Simulation summary

Crystal  Symmetry  Method  Unit-cell volume (56 atoms) [Å³]  Volume per atom [Å³]
Ho2Ni3Ga9  Cmcm, No. 63  DFT-PBE  901.6  16.10